Computed values

- Ga₃ZnHgAs₃Se₂ [P1]: r2SCAN+rVV10 unit cell volume 708.0 Å³, number of atoms in the cell 30
- Cs2Pt3AgTl4 [P6/mmm]: r2SCAN unit cell volume (Z = 1) 397.8 Å³
- C₃₂H₂₈Co₃N₆O₁₀ [P1̄]: r2SCAN+rVV10 unit cell volume (79 atoms) 769.5 Å³, volume per atom 9.740 Å³
- V₃K₂O₈ fresnoite: r2SCAN+U unit cell volume (26 atoms) 415.5 Å³